compound, symmetry, case, theory, remark, result
Rb4Pr3NpS8, "R-3m, No. 166", -, r²SCAN+rVV10, -, electron effective mass 0.59 electron masses
BiSiF7, P21, -, r²SCAN, -, electron mass (at 3° from a) 1.1 m_e; electron mass (along b) 1.2 m_e; electron mass (at 3° from the normal to the ab plane) 1.8 m_e
hexagonal WS2 (0001) covered by cubic CoAl (110), -, -, r²SCAN+rVV10, this method failed a lab check: work of separation, work of separation 0.82 J/m²
InNbO4, "C2/m, No. 12", Vac_In, r²SCAN with HSE06 band edges, further charges may be stable, transition level below conduction band (+3/+2) 4.75 eV; transition level above valence band (+2/+1) 1.06 eV; transition level below conduction band (+2/+1) 4.00 eV; transition level above valence band (+1/-3) 1.72 eV; transition level below conduction band (+1/-3) 3.34 eV
MoTe2, P-6m2, "interstitial H, in the growth that favours it most", r²SCAN+rVV10 with HSE06 band edges, -, formation energy with Fermi level at valence band top (charge +1) 0.49 eV; formation energy with Fermi level at valence band top (charge 0) 1.49 eV; formation energy with Fermi level at valence band top (charge -1) 2.76 eV
K2InTlI6, "R3, No. 146", -, HISS, -, calculated band gap 2.3 eV
PbCu2CdTe3Se, "Cm, No. 8", -, r²SCAN+rVV10, -, density 6.48 g/cm³; energy above competing phases 107 meV/atom; cohesive energy 3.09 eV/atom; states at Fermi level 0.18 per eV per atom
Y2ThRu6, "C2/m, No. 12", -, r²SCAN, -, formation energy -0.3 eV per atom